Simulation summary

According to r2SCAN+U, triclinic Na₉Tl₃NiCo₇W₆O₃₂ (P1) has a total magnetic moment of 0.00 μB per formula unit. At the r²SCAN level, Fe3Ru4Ga (Im-3m) shows a total magnetic moment of 0.00 μB per formula unit. At the r²SCAN level, La3Ru (Pnma) shows a total magnetic moment of 0.00 μB per formula unit. At the HSE level, orthorhombic Ca₃In₂O₆ (Pbam) shows a total magnetic moment of 0.00 μB per formula unit.